compound  symmetry  method  remark  result
Zn$_8$NiSc$_3$  R3m, No. 160  DFT (r2SCAN)  -  conventional cell volume (hexagonal axes, Z = 3) 560.2 Å³
Al$_2$Cd$_2$Se$_5$  P-3m1, No. 164  SevenNet-l3i5+D3(BJ) (machine-learned potential)  -  conventional cell volume (9 atoms) 219.0 Å³; volume per atom 24.34 Å³
ZnAu$_3$V$_2$  P4/mmm, No. 123  DFT (PBEsol)  not the ground state; doubtful  conventional cell volume (Z = 1) 90.53 Å³
TaNb2N3  P31m  vdW-DF2  -  conventional cell volume 168.2 Å³; number of formula units Z 2
LaHfN2  R-3m  DFT (PBEsol)  -  conventional cell volume (hexagonal axes) 338.6 Å³; number of atoms in the cell 24; volume per atom 14.11 Å³
rubidium hexafluoroiridate(V) (RbIrF$_6$)  R-3m, No. 166  DFT (LDA)  -  conventional cell volume (hexagonal axes) 347.0 Å³; number of atoms in the cell 24
LiI  P63/mmc  DFT (r2SCAN)  -  conventional cell volume 128.7 Å³; number of formula units Z 2
Lu$_2$S$_2$Se  Immm, No. 71  rev-vdW-DF2  -  conventional cell volume 250.7 Å³; number of formula units Z 2; volume per atom 25.07 Å³
Al$_8$Cu$_2$Ni$_5$Ru  Cmmm, No. 65  PET-OMat-S (machine-learned potential)  -  conventional cell volume (32 atoms) 400.1 Å³
cubic barium zirconate  -  SevenNet-l3i5 (machine-learned potential)  -  conventional cell volume 77.06 Å³; number of atoms in the cell 5
ZnHfP  P3m1, No. 156  r²SCAN+rVV10  -  conventional cell volume (Z = 26) 1346 Å³; volume per atom 17.25 Å³
ordered Sc$_{0.25}$In$_{0.5}$Al$_{0.25}$N  P2/m, No. 10  PET-OMAD-S (machine-learned potential)  -  conventional cell volume (8 atoms) 89.41 Å³